First-principles data

crystal  symmetry  method  E_above_hull [meV/atom]  N(EF) [per eV per atom]  bare Sommerfeld coefficient [mJ/(mol K²)]  density [g cm⁻³]
Nb1 O32 Ti15  P4̄m2  r2SCAN+U  0.0  0.10  11.0  3.96